First-principles data

At the r2SCAN level, La2RuIrGe4 [Amm2] shows an elastic constant (C11) of 160 GPa, an elastic constant (C12) of 72.7 GPa, an elastic constant (C13) of 94.3 GPa, an elastic constant (C22) of 153 GPa, an elastic constant (C23) of 77.7 GPa and an elastic constant (C33) of 196 GPa. At the r2SCAN+U+rVV10 level, CsFeSbCl6 [C2, #5] shows a theoretical least direct gap of 2.99 eV and a theoretical band gap with spin-orbit coupling of 2.85 eV.